r2SCAN+rVV10 gives As7Na3 (R3m) a unit-cell volume (hexagonal axes) of 723.3 Å³, a number of atoms in the cell of 30 and a volume per atom of 24.11 Å³.